With r2SCAN+U, we obtain for rhombohedral Cu3Re2O10 [R-3m] (remark: the magnetic order is undecided) a net moment m per formula unit of 1.00 μB.
Calculations on Fe5Co2Pd [I-4m2] with r²SCAN (remark: doubtful: the cells may differ in a second way, such as a distortion that only some of them made, so their differences needn't come from the stated change; another spin order may be lower) yield a total magnetic moment per formula unit of 17.81 μB.
Calculations on triclinic Re3Se4Br [P-1] with r2SCAN+rVV10 yield a net moment per formula unit of 0.00 μB.
Calculations on tetragonal Ag2WTe4 [I-42m] with r2SCAN+rVV10 yield a total magnetization of 0.00 μB per formula unit.